Simulation summary

Crystal; Symmetry; Theory; Result
Si2Sn; No. 141; LDA; conventional cell volume (12 atoms) 289.4 Å³
Cs2KNiO4; No. 11; r2SCAN+rVV10; "conventional cell volume 329.1 Å³; number of atoms in the cell 16; volume per atom 20.57 Å³"
Ca2InLaS3Se; No. 6; MS1; "conventional cell volume (Z = 1) 213.5 Å³; volume per atom 26.69 Å³"
F6IrNa2; No. 162; PBEsol; conventional cell volume (Z = 1) 120.8 Å³
Cu2Ge2HfTi; No. 63; PET-MAD-S 1.6 (machine-learned potential); "conventional cell volume 364.6 Å³; number of formula units Z 4; volume per atom 15.19 Å³"
GaIr2Mg; No. 123; SCAN+rVV10; "conventional cell volume 54.29 Å³; number of formula units Z 1; volume per atom 13.57 Å³"
FI3; No. 36; r2SCAN+D4; conventional cell volume (Z = 4) 584.5 Å³
CN2Nb2Ti; No. 107; MACE-MPA-0 (machine-learned potential); conventional cell volume (12 atoms) 127.8 Å³
IrPS; No. 198; r2SCAN-L; "conventional cell volume (12 atoms) 184.8 Å³; volume per atom 15.40 Å³"
MnMoV2; No. 216; SevenNet-0 (machine-learned potential); "conventional cell volume 215.8 Å³; number of formula units Z 4; volume per atom 13.49 Å³"
AuCsNa2O2; No. 58; r²SCAN; conventional cell volume (Z = 2) 239.0 Å³
HfMoS8Sn2; No. 12; r²SCAN; conventional cell volume (Z = 2) 554.7 Å³